First-principles data

With r2SCAN+rVV10 shifted to the HSE06 gap, we obtain for InSe3 [P1] a refractive index (589 nm, 36° from c) of 2.86, a refractive index at 589 nm nearly normal to the ac plane of 3.49 and a n (λ = 589 nm, E at 32° to a) of 3.73. With r2SCAN shifted to the HSE06 gap, we obtain for KH2PO2 (potassium hypophosphite) [C2/c, no. 15] a refractive index (589 nm, 55° from c) of 1.53, a refractive index for 589 nm light polarised parallel to the b-axis of 1.56 and a n (λ = 589 nm, E at 28° to a) of 1.58.